DFT results

Task: estimate the r²SCAN+rVV10 result for WNb₃C₂N₂ in P3m1.
Answer: unit cell volume (8 atoms) 88.29 Å³ and volume per atom 11.04 Å³